Computed values

Li2LaNpO6 (R-3) / r2SCAN / occupation n_5f per Np atom: 3.5 / band center ε_5f − E_VBM of occupied Np states: -1.87 eV / occupation n_2p per O atom: 4.7 / band center ε_2p − E_VBM of occupied O states: -1.82 eV
Ho2Te4O11 (C2/c), calculated at 300 K / r2SCAN / median group velocity of heat-carrying phonons along the direction of lowest thermal conductivity: 1.5 km/s / κ-weighted median phonon lifetime for transport along the least conductive direction: 14 ps
MgTlSbCl6 (P312) / HSE06 / E_form: -1.32 eV/atom
Na2Ti2As2O (I4/mmm) / rVV10 / average volume per atom: 18.2 Å3/atom